1. Heusler Co2TiSn (Fm-3m, cubic): DFT-PBEsol current-weighted carrier mean free path ℓ (300 K) 7.8 nm, current polarization (j_maj − j_min)/(j_maj + j_min) 100 %
2. ScMnPt6 (P4/mmm): DFT-PBEsol current-weighted carrier mean free path ℓ (300 K) 7.4 nm, current polarization (j_maj − j_min)/(j_maj + j_min) 10 %
3. hexagonal Ba3MnN3 (P63/m, hexagonal): DFT-PBEsol current-weighted carrier mean free path ℓ (300 K) 3.8 nm, absolute spin polarisation of the current 0.0 %